Computed values

vanadium iridium nitride V2IrN in R3m, no. 160; r²SCAN; V 3d partial density of states at the Fermi level per eV per V atom: 1.04; Ir 5d partial density of states at the Fermi level per eV per Ir atom: 0.64; N 2p partial density of states at the Fermi level per eV per N atom: 0.074
Ni15Zn4Sn intermetallic in P4/mmm, no. 123; r²SCAN; Ni 3d partial density of states at the Fermi level per eV per Ni atom: 0.69; Zn 3d partial density of states at the Fermi level per eV per Zn atom: 0.022; Sn 5s partial density of states at the Fermi level per eV per Sn atom: 0.096; Sn 5p partial density of states at the Fermi level per eV per Sn atom: 0.18
Ca3NiPd8 intermetallic in R-3m, no. 166; r²SCAN; Ca 3d partial density of states at the Fermi level per eV per Ca atom: 0.12; Ni 3d partial density of states at the Fermi level per eV per Ni atom: 0.83; Pd 4d partial density of states at the Fermi level per eV per Pd atom: 0.37
FePd5Au4 intermetallic in P4/mmm, no. 123; r²SCAN; Fe 3d partial density of states at the Fermi level per eV per Fe atom: 0.74; Pd 4d partial density of states at the Fermi level per eV per Pd atom: 0.49; Au 5d partial density of states at the Fermi level per eV per Au atom: 0.15
LaYPd intermetallic in P21/c, no. 14; r²SCAN; La 5d partial density of states at the Fermi level per eV per La atom: 1.19; La 4f partial density of states at the Fermi level per eV per La atom: 0.11; Y 4d partial density of states at the Fermi level per eV per Y atom: 0.93; Pd 4d partial density of states at the Fermi level per eV per Pd atom: 0.12
hafnium tantalum carbide HfTa3C2 in P-3m1, no. 164; r²SCAN; Hf 5d partial density of states at the Fermi level per eV per Hf atom: 0.42; Ta 5d partial density of states at the Fermi level per eV per Ta atom: 0.45; C 2p partial density of states at the Fermi level per eV per C atom: 0.10
BaCaLa2Co intermetallic in P4/mmm, no. 123; r²SCAN; Ba 5d partial density of states at the Fermi level per eV per Ba atom: 1.04; Ca 3d partial density of states at the Fermi level per eV per Ca atom: 0.45; La 5d partial density of states at the Fermi level per eV per La atom: 0.79; La 4f partial density of states at the Fermi level per eV per La atom: 0.089; Co 3d partial density of states at the Fermi level per eV per Co atom: 0.46
Ca3Ga2Sn2 in C2/m; r²SCAN; Ca 3d partial density of states at the Fermi level per eV per Ca atom: 0.26; Ga 4s partial density of states at the Fermi level per eV per Ga atom: 0.016; Ga 4p partial density of states at the Fermi level per eV per Ga atom: 0.29; Sn 5s partial density of states at the Fermi level per eV per Sn atom: 0.020; Sn 5p partial density of states at the Fermi level per eV per Sn atom: 0.29
YPd4CuGa2 in R-3m; r²SCAN; Y 4d partial density of states at the Fermi level per eV per Y atom: 0.62; Pd 4d partial density of states at the Fermi level per eV per Pd atom: 0.24; Cu 3d partial density of states at the Fermi level per eV per Cu atom: 0.19; Ga 4s partial density of states at the Fermi level per eV per Ga atom: 0.070; Ga 4p partial density of states at the Fermi level per eV per Ga atom: 0.51
Ag3CoPd3O8 in C2/m; r2SCAN+U; Ag 4d partial density of states at the Fermi level per eV per Ag atom: 0.053; Co 3d partial density of states at the Fermi level per eV per Co atom: 0.041; Pd 4d partial density of states at the Fermi level per eV per Pd atom: 0.42; O 2p partial density of states at the Fermi level per eV per O atom: 0.17
Mg12Pd5Ga2 intermetallic in C2/m, no. 12; r²SCAN; Pd 4d partial density of states at the Fermi level per eV per Pd atom: 0.14; Ga 4s partial density of states at the Fermi level per eV per Ga atom: 0.057; Ga 4p partial density of states at the Fermi level per eV per Ga atom: 0.59
Au2Zn5 intermetallic in C2/c, no. 15; r²SCAN; Au 5d partial density of states at the Fermi level per eV per Au atom: 0.061; Zn 3d partial density of states at the Fermi level per eV per Zn atom: 0.006